Simulation summary

According to PBEsol, YAlO3 (yttrium monoaluminate) (space group P3m1) has a unit-cell volume of 59.07 Å³ and a number of atoms in the cell of 5. According to LDA, Ca2 H1 P1 (space group P-3m1) has a unit-cell volume (4 atoms) of 87.96 Å³. According to r2SCAN, TbSb (space group Fm-3m) has a unit-cell volume of 240.0 Å³, a number of atoms in the cell of 8 and a volume per atom of 30.00 Å³. At the optB86b-vdW level, Mo1 S2 Se2 W1 (space group P-6m2) shows a unit-cell volume (6 atoms) of 115.0 Å³. According to r2SCAN+rVV10, As2 Sb4 Te3 (space group P-3m1) has a unit-cell volume of 264.6 Å³ and a number of atoms in the cell of 9. At the AM05 level, BaCaZn2Pb2 (space group P-3m1) shows a unit-cell volume of 166.8 Å³ and a number of formula units Z of 1. According to vdW-DF3-opt2, rutile-type chromium(IV) oxide has a unit-cell volume (Z = 2) of 56.58 Å³. At the r2SCAN level, Cu1 Fe1 Pd2 (space group P4/mmm) shows a unit-cell volume (4 atoms) of 54.08 Å³ and a volume per atom of 13.52 Å³. According to r2SCAN, Bi1 Li1 O6 Te2 (space group Pc) has a unit-cell volume of 317.0 Å³ and a number of formula units Z of 2. According to r2SCAN+rVV10, As1 Ca1 Cu1 (space group P6_3/mmc) has a unit-cell volume of 236.4 Å³ and a number of formula units Z of 4. At the r2SCAN+rVV10 level, Al1 Hg4 Rb8 Si2 Te16 V1 (space group P-42m) shows a unit-cell volume (Z = 1) of 1104 Å³. At the PBEsol level, La2 Ni1 O6 Sn1 (space group P4/mmm) shows a unit-cell volume (10 atoms) of 124.5 Å³. According to PET-OMat-S (machine-learned potential), Hf2 Ni3 (space group Cmce) has a unit-cell volume (20 atoms) of 300.5 Å³. According to PBE+U, O4 Rb4 V1 (space group P-1) has a unit-cell volume (Z = 2) of 400.3 Å³. According to r2SCAN+rVV10, Ag1 S4 U1 Y1 (space group Imma) has a unit-cell volume (28 atoms) of 705.9 Å³. According to PET-OMat-S (machine-learned potential), La2 Mn1 O4 (space group I4/mmm) (remark: not the ground state) has a unit-cell volume of 213.4 Å³, a number of formula units Z of 2 and a volume per atom of 15.25 Å³. At the LDA level, N2 O1 Ti2 (space group Cmc2_1) shows a unit-cell volume of 316.5 Å³, a number of atoms in the cell of 20 and a volume per atom of 15.82 Å³. According to BLYP, LiIrIn2 (space group Fm-3m) has a unit-cell volume of 295.9 Å³ and a number of atoms in the cell of 16. According to r2SCAN, Fe1 Ni12 Sn3 (space group P4/mmm) has a unit-cell volume of 194.2 Å³, a number of atoms in the cell of 16 and a volume per atom of 12.14 Å³. According to LDA, C14H10Al2Cl4O4 (space group P-1) has a unit-cell volume (Z = 1) of 411.6 Å³. At the r2SCAN+rVV10 level, Ce1 Cl3 H9 N3 (space group P-1) shows a unit-cell volume of 422.1 Å³ and a number of formula units Z of 2. According to r2SCAN, cubic tungsten monocarbide has a unit-cell volume of 83.12 Å³ and a number of atoms in the cell of 8. At the HSE06 level, Co3 Fe8 Mn1 Pd4 (space group P4mm) (remark: doubtful) shows a unit-cell volume (Z = 1) of 214.5 Å³. According to r2SCAN+rVV10, Br1 O1 P1 (space group P2_12_12_1) has a unit-cell volume of 271.4 Å³ and a number of atoms in the cell of 12. According to r2SCAN, zinc-blende mercury(II) selenide (space group F-43m) has a unit-cell volume of 237.5 Å³ and a number of atoms in the cell of 8. According to r2SCAN+D3(BJ), TiTe2 (titanium(IV) telluride) (space group R-3m) has a unit-cell volume (hexagonal axes, Z = 3) of 251.8 Å³. According to r2SCAN, Fe3 N1 Ni1 (space group Pm-3m) has a unit-cell volume (Z = 1) of 53.40 Å³. According to r2SCAN, C3 N1 V2 Zr2 (space group R-3m) has a unit-cell volume (hexagonal axes, Z = 3) of 260.8 Å³. According to PBE, Ge1 Hf1 Si1 (space group F222) has a unit-cell volume of 412.2 Å³, a number of formula units Z of 8 and a volume per atom of 17.18 Å³. At the PET-OMat-S (machine-learned potential) level, Co1 Ni5 O6 (space group P-3m1) shows a unit-cell volume (12 atoms) of 114.1 Å³. According to SCAN, As2 Cu1 Pt1 Sr2 (space group P-6m2) has a unit-cell volume of 137.1 Å³ and a number of atoms in the cell of 6. According to r2SCAN, Sc7ZrNb2N10 (space group R-3m) has a unit-cell volume (hexagonal axes) of 670.2 Å³ and a number of formula units Z of 3.